Computed values

Task: estimate the HSE06 hybrid DFT result for Fe(BF4)F in #15.
Answer: calculated band gap 4.72 eV